First-principles data

Compound	Space group	Case	Functional	ΔM_tot [μB]
Y2SiO4(CO3)	P-1	neutral Si vacancy, Si-rich	r²SCAN	0.0
Ba3NiO4	R-3	neutral point defect v_Ni, Ni-rich regime	r²SCAN+U	2
BaMnF4	Cmc21	neutral point defect v_Mn, Mn-rich regime	r²SCAN+U	3
Sr2SnS3F2	Pnma	neutral point defect v_Sn, Sn-rich regime	r²SCAN	0.0
ordered Mg0.25Hg0.5Cd0.25Te	I-42m	neutral point defect v_Mg, Mg-rich regime	r²SCAN+rVV10	0.0
LaCrTeO6	P-31c	neutral point defect v_La, La-rich regime	r²SCAN+U	1
SrCo2(PO4)2	P-1	neutral point defect v_Sr, Sr-rich regime	r²SCAN+U	2
SrY2Si3O10	P21/m	neutral Y vacancy, Y-rich	r²SCAN	1
Ba2ZrS4	P21/m	neutral point defect v_Zr, Zr-rich regime	r²SCAN+rVV10	0.0
Ruddlesden–Popper Ca3Mn2O7	Cmc21	neutral point defect v_Mn, Mn-rich regime	r²SCAN+U	1
Fe4O5	Cmcm	neutral O vacancy, site 8f at 0 0.08 0.15, O-rich	r²SCAN+U	0.0
ordered Mg0.5Cd0.5Te	P-4m2	neutral point defect v_Cd, Cd-rich regime	r²SCAN+rVV10	0.0